First-principles data

crystal, space group, theory, unit-cell volume (16 atoms) [Å³], volume per atom [Å³]
Heusler InPd2Sc, "Fm-3m, No. 225", r²SCAN, 278.6, 17.41